First-principles data

Ta₃IrS₆ (P6₃22) | DFT-r2SCAN | conventional cell volume (Z = 2) 343.4 Å³